{"formula": "SrMgBiF", "sg": "P4/nmm", "xc": "r2SCAN + SOC", "remark": "The undoped crystal's own electrons and holes change the coefficient by 10 μV/K or more up to 10¹⁸ per cm³ at 900 K, and the second set's often at heavier doping and lower temperature too. Those values hang on the gap, and on giving electrons and holes the same relaxation time. r2SCAN usually makes a gap too narrow. HSE06 gives these bands a gap of 0.78 eV", "intrinsic carrier conc. (T = 600 K) [cm⁻³]": 2.3e+16, "intrinsic carrier conc. (T = 900 K) [cm⁻³]": 5.8e+17}
{"formula": "Sc₂TeSe₂", "sg": "Immm", "xc": "r2SCAN + SOC", "remark": "The undoped crystal's own electrons and holes change the coefficient by 10 μV/K or more up to 10¹⁸ per cm³ at 900 K, and the second set's often at heavier doping and lower temperature too. Those values hang on the gap, and on giving electrons and holes the same relaxation time. r2SCAN usually makes a gap too narrow. HSE06 gives these bands a gap of 1.16 eV", "intrinsic carrier conc. (T = 600 K) [cm⁻³]": 2.4e+16, "intrinsic carrier conc. (T = 900 K) [cm⁻³]": 6.7e+17}
{"formula": "Cu₄SiP₈", "sg": "I4₁/a", "xc": "HSE06 + SOC", "intrinsic carrier conc. (T = 900 K) [cm⁻³]": 1.7e+15}
{"formula": "Y₃In₃TiS₈", "sg": "R-3m", "xc": "r2SCAN + SOC", "remark": "The undoped crystal's own electrons and holes change the coefficient by 10 μV/K or more up to 10¹⁹ per cm³ at 300 K, up to 10¹⁹ at 600 K and up to 10²⁰ at 900 K, and the second set's often at heavier doping and lower temperature too. Those values hang on the gap, and on giving electrons and holes the same relaxation time. r2SCAN usually makes a gap too narrow. HSE06 gives these bands a gap of 0.30 eV", "intrinsic carrier conc. (T = 300 K) [cm⁻³]": 8.7e+18, "intrinsic carrier conc. (T = 600 K) [cm⁻³]": 3e+19, "intrinsic carrier conc. (T = 900 K) [cm⁻³]": 6.4e+19}
{"formula": "PrPt₃B", "sg": "P4mm", "xc": "hybrid DFT (HSE06)", "intrinsic carrier conc. (T = 300 K) [cm⁻³]": 2e+21, "intrinsic carrier conc. (T = 600 K) [cm⁻³]": 2e+21, "intrinsic carrier conc. (T = 900 K) [cm⁻³]": 2e+21}
{"formula": "Mg₄SnGe", "sg": "R-3m", "xc": "r2SCAN + SOC", "remark": "The undoped crystal's own electrons and holes change the coefficient by 10 μV/K or more up to 10¹⁹ per cm³ at 300 K, up to 10¹⁹ at 600 K and up to 10²⁰ at 900 K, and the second set's often at heavier doping and lower temperature too. Those values, of which some even have their sign reversed, hang on the gap, and on giving electrons and holes the same relaxation time. r2SCAN usually makes a gap too narrow. HSE06 gives these bands a gap of 0.13 eV", "intrinsic carrier conc. (T = 300 K) [cm⁻³]": 1.9e+18, "intrinsic carrier conc. (T = 600 K) [cm⁻³]": 1.3e+19, "intrinsic carrier conc. (T = 900 K) [cm⁻³]": 3.7e+19}
{"formula": "AgAuO₂", "sg": "P2₁/c", "xc": "HSE06 + SOC", "intrinsic carrier conc. (T = 900 K) [cm⁻³]": 2.1e+15}
{"formula": "Ag₂S", "sg": "P2₁2₁2₁", "xc": "HSE06 + SOC", "intrinsic carrier conc. (T = 300 K) [cm⁻³]": 1.1e+18, "intrinsic carrier conc. (T = 600 K) [cm⁻³]": 7.6e+18, "intrinsic carrier conc. (T = 900 K) [cm⁻³]": 1.9e+19}
{"formula": "HgGeS", "sg": "P3m1", "xc": "r2SCAN + SOC", "remark": "The undoped crystal's own electrons and holes change the coefficient by 10 μV/K or more up to 10¹⁸ per cm³ at 600 K and up to 10¹⁹ at 900 K, and the second set's often at heavier doping and lower temperature too. Those values hang on the gap, and on giving electrons and holes the same relaxation time. r2SCAN usually makes a gap too narrow. HSE06 gives these bands a gap of 0.94 eV", "intrinsic carrier conc. (T = 600 K) [cm⁻³]": 6.4e+16, "intrinsic carrier conc. (T = 900 K) [cm⁻³]": 1.3e+18}
{"formula": "half-Heusler TiIrSb", "xc": "r2SCAN + SOC", "remark": "The undoped crystal's own electrons and holes change the coefficient by 10 μV/K or more up to 10¹⁹ per cm³ at 900 K, and the second set's often at heavier doping and lower temperature too. Those values hang on the gap, and on giving electrons and holes the same relaxation time. HSE06 gives these bands a gap of 1.59 eV", "intrinsic carrier conc. (T = 600 K) [cm⁻³]": 1.8e+16, "intrinsic carrier conc. (T = 900 K) [cm⁻³]": 9e+17}
{"formula": "Sr3Bi2", "sg": "R-3", "xc": "r2SCAN + SOC", "remark": "The undoped crystal's own electrons and holes change the coefficient by 10 μV/K or more up to 10¹⁸ per cm³ at 300 K, up to 10¹⁹ at 600 K and up to 10¹⁹ at 900 K, and the second set's often at heavier doping and lower temperature too. Those values hang on the gap, and on giving electrons and holes the same relaxation time. r2SCAN usually makes a gap too narrow. HSE06 gives these bands a gap of 0.25 eV", "intrinsic carrier conc. (T = 300 K) [cm⁻³]": 2.4e+17, "intrinsic carrier conc. (T = 600 K) [cm⁻³]": 3.9e+18, "intrinsic carrier conc. (T = 900 K) [cm⁻³]": 1.6e+19}
{"formula": "HfSiTe", "sg": "P4/nmm", "xc": "r2SCAN + SOC", "remark": "The undoped crystal's own electrons and holes change the coefficient by 10 μV/K or more up to 10²¹ per cm³ at 300 K, up to 10²¹ at 600 K and up to 10²¹ at 900 K, and the second set's often at heavier doping and lower temperature too. Those values, of which some even have their sign reversed, hang on the overlap, and on giving electrons and holes the same relaxation time. r2SCAN can close a real gap. HSE06 gives these bands no gap", "intrinsic carrier conc. (T = 300 K) [cm⁻³]": 9e+20, "intrinsic carrier conc. (T = 600 K) [cm⁻³]": 9.3e+20, "intrinsic carrier conc. (T = 900 K) [cm⁻³]": 9.9e+20}